Simulation summary

CaGeF6 (Fm-3m)
functional: SevenNet-0 (machine-learned potential)
unit cell volume: 549.0 Å³
number of atoms in the cell: 32

CsCl-type KI
functional: PET-OMAD-S (machine-learned potential)
volume of the conventional unit cell (2 atoms): 75.49 Å³

WRh2 (I41/amd)
functional: PET-MAD-S 1.6 (machine-learned potential)
volume of the conventional unit cell (Z = 8): 342.8 Å³

Ti2InGe (P4/mmm)
functional: DFT (r2SCAN)
unit-cell volume: 69.17 Å³
number of atoms in the cell: 4
volume per atom: 17.29 Å³

SrBaAsCl (R3m)
functional: DFT (r2SCAN)
unit cell volume (hexagonal axes, 12 atoms): 408.2 Å³
volume per atom: 34.02 Å³

cubic ZnSe
functional: PET-OMAD-S+D3(BJ) (machine-learned potential)
unit cell volume: 173.3 Å³
number of formula units Z: 4

CdIn2SnAs4 (I-42m)
functional: HISS
unit-cell volume (16 atoms): 445.7 Å³
volume per atom: 27.86 Å³

BaMg2(PO4)2 (P-3)
functional: DFT (r2SCAN)
unit cell volume: 199.2 Å³
number of atoms in the cell: 13

MoCo3 (Pm-3m)
functional: DFT-PBEsol
unit cell volume (4 atoms): 44.36 Å³
volume per atom: 11.09 Å³

Ba3Pt7Al2 (R-3m)
functional: DFT (r2SCAN)
unit cell volume (hexagonal axes, 36 atoms): 733.7 Å³

HgP2 (C2/m)
functional: rev-vdW-DF2
cell volume (6 atoms): 134.1 Å³

D03 Fe3Ga
functional: HSEsol
volume of the conventional unit cell (16 atoms): 198.7 Å³
volume per atom: 12.42 Å³